First-principles data

Co5Ni6Al (Pmmm), double counting: fixed, bands: r2scan, kelvin: 600 by r2SCAN+DMFT at 600 K with a fixed double counting, paramagnetic -> DMFT-calculated electronic gap of the paramagnet 0.0 eV, largest screened local moment along one axis from paramagnetic DMFT 0.82 μB, largest unscreened (instantaneous) local moment along one axis within DMFT 1.60 μB
Ba8Mo8O23 (I4/mmm), double counting: following, bands: pbesol, kelvin: 600 by PBEsol+DMFT at 600 K, paramagnetic -> DMFT-calculated electronic gap of the paramagnet 0.0 eV, DMFT mass enhancement 2.40, DMFT electronic specific heat coefficient per formula unit 138.1 mJ/(mol K²), largest screened local moment along one axis from paramagnetic DMFT 1.59 μB, largest unscreened (instantaneous) local moment along one axis within DMFT 2.27 μB
V4Rh (C2/m) by PBEsol+DMFT at 600 K with a fixed double counting, paramagnetic -> DMFT-calculated electronic gap of the paramagnet 0.0 eV, DMFT mass enhancement 1.26, DMFT electronic specific heat coefficient per formula unit 10.8 mJ/(mol K²), largest unscreened (instantaneous) local moment along one axis within DMFT 1.89 μB, largest screened local moment along one axis from paramagnetic DMFT 0.21 μB
L21 Co2CrAl, j: 0.3, double counting: fixed, bands: r2scan, kelvin: 600 by r2SCAN+DMFT at 600 K with J = 0.3 eV and a fixed double counting, paramagnetic -> DMFT-calculated electronic gap of the paramagnet 0.0 eV, largest screened local moment along one axis from paramagnetic DMFT 0.52 μB, largest unscreened (instantaneous) local moment along one axis within DMFT 1.78 μB [lab value: Co2CrAl (L2_1, Fm-3m): band gap = 0 eV (metallic, no gap)]